| Compound | Space group | Theory | Remark | M_tot [μB per formula unit] |
|---|---|---|---|---|
| CaZn₃Ti₄O₁₂ | Im3̄ | r2SCAN | - | 0.00 |
| Al2SnSi2 | P63/mmc | r2SCAN | - | 0.00 |
| ThSiTe | I4/mmm | r2SCAN+rVV10 | - | 0.00 |
| Cr3NbV2N6 | P3m1 | TASK | doubtful; another spin order may be lower | 7.97 |
| monoclinic LaCu₆ | - | r2SCAN | - | 0.00 |
| uraninite (UO₂) | - | revPBE | - | 2.00 |
| Cs7Zn12GaSe16 | P1 | r2SCAN+rVV10 | - | 0.00 |
| Ti4FeNi3Pb3Bi | R3m | r2SCAN | - | 0.00 |
| Ba₃LaMo₃O₁₂ | P1̄ | r2SCAN+U | - | 0.00 |
| YNiAl₂ | Cmcm | r2SCAN+rVV10 | - | 0.00 |
| NaLiBe₂As₂ | P3̄m1 | r2SCAN+rVV10 | - | 0.00 |
| Li₂PtBi | F4̄3m | r2SCAN+rVV10 | - | 0.00 |
| YMnO3 | P63cm | LAK | - | 1.33 |
| ZrNi₈ | I4/mmm | PBEsol | - | 1.72 |
| Cu₂ScAlO₄ | P6₃/mmc | r2SCAN | - | 0.00 |
| Na₄AuB₃O₆ | Im3̄m | PBE | - | 0.00 |
| spinel MnCr₂S₄ | - | rVV10 | - | 1.00 |
| Hg₃BeS₄ | I4̄2m | rev-vdW-DF2 | - | 0.00 |
| SrCuMnGe₂ | C2 | r2SCAN | not the ground state | 3.99 |
| FeSi | P6/mmm | HISS | other calculations of this phase find no net moment | 2.45 |
| Co₃Pt₂Ga₈ | Cmmm | r2SCAN | - | 0.03 |
| CuNbBr3Cl3 | R3 | r2SCAN+D4 | - | 0.00 |
| Ca3InO | Pm-3m | r2SCAN | the magnetic order is undecided | 0.31 |
| XeICl | P2₁/c | r2SCAN+rVV10 | - | 0.00 |
| Ac2Ge2F | Cmcm | r2SCAN | - | 0.00 |
| Cs₈Sn₇PoI₈O₄₈ | P312 | r2SCANh | - | 0.00 |
| Ag2CdSnTe4 | I-4 | r2SCAN+rVV10 | - | 0.00 |
| Sc₆Pd₇Al₁₆ | Fm3̄m | r2SCAN | - | 0.00 |
| (H₃O)Cl·H₂O | P2₁ | r2SCAN+rVV10 | - | 0.00 |
| AgTaW₃S₈ | P6₃/mmc | r2SCAN | - | 0.00 |
| lanarkite-type Pb₂MoO₅ | - | HSEsol | - | 0.00 |
| Pb₆Sb₆S₁₇ | P2₁2₁2 | r2SCAN | - | 0.00 |